At the DFT (PBEsol) level, Ge3Se2Te in P21/m shows a unit-cell volume of 284.4 Å³ and a number of formula units Z of 2.